DFT results

amorphous Ti49Hf28Ta23 oxide
functional: r2SCAN+rVV10
remark: a learned potential made the glass
harmonic heat capacity (500 K): 0.460 J/(g K)
harmonic heat capacity (600 K): 0.477 J/(g K)

(MgO)₀.₆₂₅(Al₂O₃)₀.₂₅(SiO₂)₀.₁₂₅ glass
functional: r2SCAN+rVV10
remark: a learned potential made the glass
harmonic heat capacity (100 K): 0.263 J/(g K)
harmonic heat capacity (150 K): 0.451 J/(g K)
harmonic heat capacity (200 K): 0.609 J/(g K)
harmonic heat capacity (250 K): 0.735 J/(g K)
harmonic heat capacity (300 K): 0.832 J/(g K)
harmonic heat capacity (400 K): 0.964 J/(g K)

Si₈₀N₂₀ glass (at.%, mass density 2.373 g cm⁻³)
functional: r2SCAN+rVV10
remark: a learned potential made the glass
harmonic heat capacity (500 K): 0.869 J/(g K)
harmonic heat capacity (600 K): 0.901 J/(g K)

amorphous Al62Si21B17 oxynitride with 47% N
functional: r2SCAN+rVV10
remark: a learned potential made the glass
harmonic heat capacity (100 K): 0.207 J/(g K)
harmonic heat capacity (150 K): 0.376 J/(g K)
harmonic heat capacity (200 K): 0.530 J/(g K)
harmonic heat capacity (250 K): 0.661 J/(g K)
harmonic heat capacity (300 K): 0.770 J/(g K)
harmonic heat capacity (400 K): 0.927 J/(g K)

amorphous Si80La15Zr5 oxynitride with 35% N
functional: r2SCAN+rVV10
remark: a learned potential made the glass
harmonic heat capacity (100 K): 0.192 J/(g K)
harmonic heat capacity (150 K): 0.306 J/(g K)
harmonic heat capacity (200 K): 0.403 J/(g K)
harmonic heat capacity (250 K): 0.485 J/(g K)
harmonic heat capacity (300 K): 0.554 J/(g K)
harmonic heat capacity (400 K): 0.656 J/(g K)

amorphous Ti74Nb20Si6 oxide
functional: r2SCAN+rVV10
remark: a learned potential made the glass
harmonic heat capacity (500 K): 0.755 J/(g K)
harmonic heat capacity (600 K): 0.785 J/(g K)

Si₆₇C₈H₂₅ glass (at.%, mass density 2.216 g cm⁻³)
functional: r2SCAN+rVV10
remark: a learned potential made the glass; the alloy has partly unmixed
harmonic heat capacity (100 K): 0.322 J/(g K)
harmonic heat capacity (150 K): 0.500 J/(g K)
harmonic heat capacity (200 K): 0.637 J/(g K)
harmonic heat capacity (250 K): 0.738 J/(g K)
harmonic heat capacity (300 K): 0.814 J/(g K)
harmonic heat capacity (400 K): 0.915 J/(g K)

H₅₀Si₃₀N₂₀ glass (mass density 1.970 g cm⁻³)
functional: r2SCAN+rVV10
remark: a learned potential made the glass
harmonic heat capacity (100 K): 0.295 J/(g K)
harmonic heat capacity (150 K): 0.472 J/(g K)
harmonic heat capacity (200 K): 0.642 J/(g K)
harmonic heat capacity (250 K): 0.805 J/(g K)
harmonic heat capacity (300 K): 0.953 J/(g K)
harmonic heat capacity (400 K): 1.19 J/(g K)

(ZrO₂)₀.₇₆(Ta₂O₅)₀.₁₇(HfO₂)₀.₀₇ glass
functional: r2SCAN+rVV10
remark: a learned potential made the glass
harmonic heat capacity (100 K): 0.149 J/(g K)
harmonic heat capacity (150 K): 0.230 J/(g K)
harmonic heat capacity (200 K): 0.293 J/(g K)
harmonic heat capacity (250 K): 0.340 J/(g K)
harmonic heat capacity (300 K): 0.375 J/(g K)
harmonic heat capacity (400 K): 0.419 J/(g K)

(SnO₂)₀.₆₆₇(In₂O₃)₀.₁₁₁(WO₃)₀.₂₂₂ glass
functional: r2SCAN+rVV10
remark: a learned potential made the glass
harmonic heat capacity (500 K): 0.416 J/(g K)
harmonic heat capacity (600 K): 0.431 J/(g K)

(HfO₂)₀.₇₆₇(MgO)₀.₁₉₇(Al₂O₃)₀.₀₃₆ glass
functional: r2SCAN+rVV10
remark: a learned potential made the glass
harmonic heat capacity (100 K): 0.124 J/(g K)
harmonic heat capacity (150 K): 0.189 J/(g K)
harmonic heat capacity (200 K): 0.241 J/(g K)
harmonic heat capacity (250 K): 0.281 J/(g K)
harmonic heat capacity (300 K): 0.310 J/(g K)
harmonic heat capacity (400 K): 0.347 J/(g K)

amorphous Si63Ti25B12 oxide
functional: r2SCAN+rVV10
remark: a learned potential made the glass
harmonic heat capacity (500 K): 0.938 J/(g K)
harmonic heat capacity (600 K): 0.997 J/(g K)

(SiO₂)₀.₆₈₉(BaO)₀.₂₁₉(B₂O₃)₀.₀₉₃ glass
functional: r2SCAN+rVV10
remark: a learned potential made the glass
harmonic heat capacity (100 K): 0.237 J/(g K)
harmonic heat capacity (150 K): 0.342 J/(g K)
harmonic heat capacity (200 K): 0.428 J/(g K)
harmonic heat capacity (250 K): 0.501 J/(g K)
harmonic heat capacity (300 K): 0.562 J/(g K)
harmonic heat capacity (400 K): 0.655 J/(g K)

amorphous Sn41Zn39Ga20 oxide
functional: r2SCAN+rVV10
remark: a learned potential made the glass
harmonic heat capacity (500 K): 0.501 J/(g K)
harmonic heat capacity (600 K): 0.517 J/(g K)

amorphous Mo50Si50
functional: r2SCAN
remark: a learned potential made the glass
harmonic heat capacity (500 K): 0.383 J/(g K)
harmonic heat capacity (600 K): 0.389 J/(g K)

Ge₄₅Te₃₉Se₁₆ glass
functional: r2SCAN+rVV10
remark: a learned potential made the glass
harmonic heat capacity (500 K): 0.259 J/(g K)
harmonic heat capacity (600 K): 0.260 J/(g K)

(La₂O₃)₀.₄₅₇(HfO₂)₀.₄₅(Al₂O₃)₀.₀₉₃ glass
functional: r2SCAN+rVV10
remark: a learned potential made the glass
harmonic heat capacity (100 K): 0.154 J/(g K)
harmonic heat capacity (150 K): 0.219 J/(g K)
harmonic heat capacity (200 K): 0.267 J/(g K)
harmonic heat capacity (250 K): 0.300 J/(g K)
harmonic heat capacity (300 K): 0.324 J/(g K)
harmonic heat capacity (400 K): 0.353 J/(g K)

As₅Se₅₁S₄₄ glass
functional: r2SCAN+rVV10
remark: a learned potential made the glass
harmonic heat capacity (500 K): 0.415 J/(g K)
harmonic heat capacity (600 K): 0.419 J/(g K)

(CaO)₀.₄₇₉(Al₂O₃)₀.₁₉₈(SiO₂)₀.₃₂₃ glass
functional: r2SCAN+rVV10
remark: a learned potential made the glass
harmonic heat capacity (100 K): 0.284 J/(g K)
harmonic heat capacity (150 K): 0.443 J/(g K)
harmonic heat capacity (200 K): 0.569 J/(g K)
harmonic heat capacity (250 K): 0.668 J/(g K)
harmonic heat capacity (300 K): 0.746 J/(g K)
harmonic heat capacity (400 K): 0.856 J/(g K)

glassy Fe₅₅Y₂₀Si₁₂B₁₃
functional: r2SCAN
remark: a learned potential made the glass
harmonic heat capacity (500 K): 0.450 J/(g K)
harmonic heat capacity (600 K): 0.456 J/(g K)

Ge₃₂Sb₃₃Te₃₅ glass
functional: r2SCAN+rVV10
remark: a learned potential made the glass
harmonic heat capacity (100 K): 0.181 J/(g K)
harmonic heat capacity (150 K): 0.205 J/(g K)
harmonic heat capacity (200 K): 0.215 J/(g K)
harmonic heat capacity (250 K): 0.221 J/(g K)
harmonic heat capacity (300 K): 0.224 J/(g K)
harmonic heat capacity (400 K): 0.227 J/(g K)

Si₇₂N₅H₂₃ glass (at.%, mass density 2.195 g cm⁻³)
functional: r2SCAN+rVV10
remark: a learned potential made the glass
harmonic heat capacity (100 K): 0.302 J/(g K)
harmonic heat capacity (150 K): 0.475 J/(g K)
harmonic heat capacity (200 K): 0.615 J/(g K)
harmonic heat capacity (250 K): 0.722 J/(g K)
harmonic heat capacity (300 K): 0.800 J/(g K)
harmonic heat capacity (400 K): 0.904 J/(g K)

(Ta₂O₅)₀.₅₇₄(HfO₂)₀.₃₆₁(Nb₂O₅)₀.₀₆₆ glass
functional: r2SCAN+rVV10
remark: a learned potential made the glass
harmonic heat capacity (100 K): 0.130 J/(g K)
harmonic heat capacity (150 K): 0.189 J/(g K)
harmonic heat capacity (200 K): 0.235 J/(g K)
harmonic heat capacity (250 K): 0.270 J/(g K)
harmonic heat capacity (300 K): 0.296 J/(g K)
harmonic heat capacity (400 K): 0.331 J/(g K)

Ge₂₀Te₃₀Se₅₀ glass (at.%)
functional: r2SCAN+rVV10
remark: a learned potential made the glass
harmonic heat capacity (500 K): 0.266 J/(g K)
harmonic heat capacity (600 K): 0.267 J/(g K)